monoclinic CeMgF6 (space group P21/c) by r2SCAN+U, harmonic -> lowest optical phonon at Γ (negative if imaginary) by r2SCAN+U 46 cm⁻¹, highest phonon at Γ without the LO shift by r2SCAN+U 579 cm⁻¹, lowest phonon among the waves that double the cell (negative if imaginary) by r2SCAN+U 33 cm⁻¹, most imaginary phonon (negative, or 0 if there is none) by r2SCAN+U 0 cm⁻¹, top of the phonon spectrum by r2SCAN+U 598 cm⁻¹, mean phonon frequency by r2SCAN+U 253 cm⁻¹
monoclinic CoPa2O6 (space group C2/m) by harmonic phonons (r2SCAN+U, with PBEsol+U's Born charges) -> lowest optical phonon at Γ (negative if imaginary) by r2SCAN+U -42 cm⁻¹, highest phonon at Γ without the LO shift by r2SCAN+U 653 cm⁻¹, lowest phonon among the waves that double the cell (negative if imaginary) by r2SCAN+U -100 cm⁻¹, most imaginary phonon (negative, or 0 if there is none) by r2SCAN+U -100 cm⁻¹, top of the phonon spectrum by r2SCAN+U 683 cm⁻¹
cubic RbNiF3 (space group Pm-3m), element: Ni by harmonic phonons (r2SCAN+U, with PBE+U's Born charges) -> lowest optical phonon at Γ (negative if imaginary) by r2SCAN+U 132 cm⁻¹, highest phonon at Γ without the LO shift by r2SCAN+U 388 cm⁻¹, lowest phonon among the waves that double the cell (negative if imaginary) by r2SCAN+U 95 cm⁻¹, most imaginary phonon (negative, or 0 if there is none) by r2SCAN+U 0 cm⁻¹, top of the phonon spectrum by r2SCAN+U 499 cm⁻¹, mean phonon frequency by r2SCAN+U 228 cm⁻¹
rhombohedral Li3MoF6 (space group R3) by harmonic phonons (r2SCAN+U, with PBEsol+U's Born charges) -> lowest optical phonon at Γ (negative if imaginary) by r2SCAN+U 144 cm⁻¹, highest phonon at Γ without the LO shift by r2SCAN+U 518 cm⁻¹, lowest phonon among the waves that double the cell (negative if imaginary) by r2SCAN+U 63 cm⁻¹, most imaginary phonon (negative, or 0 if there is none) by r2SCAN+U 0 cm⁻¹, top of the phonon spectrum by r2SCAN+U 614 cm⁻¹, mean phonon frequency by r2SCAN+U 300 cm⁻¹